Computed values

According to r²SCAN, monoclinic CaScAlSiO6 (C2) has a max. polar LO freq. of 1048 cm^-1.
At the r²SCAN level, rhombohedral NiAu3As8 (R-3) shows a modulus of rigidity of 47.3 GPa, a Young's modulus E of 124 GPa, a lateral contraction ratio ν of 0.31, a D_calc of 9.05 g/cm^3, an incompressibility K of 107 GPa and an A_U of 0.38.
According to r²SCAN+rVV10, BiAs (R3m) has a CIE L* of 88, a CIE a* of -2, a CIELAB yellow-blue coordinate b* of -4 and a CIELAB chroma of 4.
At the PBEsol level, trigonal Na2PdF6 (P-3m1) (under an applied pressure of 5 GPa) shows an ε(0) of 10.6.
According to r²SCAN, C_Si substitutional impurity at the TiN(001)∥Si(001) interface (1.35×10¹⁴ cm⁻²) (remark: an idealized interface; this method failed its lab check) has a segregation energy from bulk Si of -0.90 eV and a Δφ_Bn, doped minus clean interface of -0.16 eV.
According to r²SCAN, monoclinic Ca4Ag5Au2 (P2/m) has an average Bader volume of Ca of 14.5 Å^3, an average Bader volume of Ag of 28.6 Å^3 and an average Bader volume of Au of 29.7 Å^3.
At the r²SCAN with HSE06 band edges level, Al at the Mg position in tetragonal Mg2CdZnO4 (I-42m) (growth conditions giving the lowest defect formation energy) (remark: further charges may be stable) shows a formation energy with the Fermi level at midgap of -1.02 eV.
At the PET-MAD-S 1.6 (machine-learned potential) level, orthorhombic CoB (Pnma) ([100]–[010] shear strain: +4.5%) shows an E_strained − E_unstrained of 8.703 meV/atom and a shear stress of 8.241 GPa.
According to r²SCAN shifted to the HSE06 gap, monoclinic YScPt2Sb2 (Pm) has a calculated energy difference ΔE (absorption onset minus band gap) of 0.11 eV, an E_onset (direct absorption, α = 10/μm) of 1.51 eV, a linear absorption coefficient (direct transitions, 589 nm) of 31 per μm and an ideal PCE at 0.5 μm absorber thickness (direct transitions only) of 26.2 %.
According to r²SCAN, NaCa3IrO6 (R-3c) has a net magnetic moment μ of 0.00 μ_B/atom.
At the r²SCAN+rVV10 with dielectric-dependent hybrid r²SCAN band edges level, the CuInSe2 (110) [I-42d]/ZnGeAs2 (110) [I-42d] heterointerface (remark: not checked against measurements) shows a valence band offset (CuInSe2 relative to ZnGeAs2) of -0.36 eV and a conduction band offset (CuInSe2 relative to ZnGeAs2) of -0.56 eV.
According to r²SCAN, tetragonal ThZnGe2 (I4/mmm) has a density of states at the Fermi level of 0.12 per eV per atom.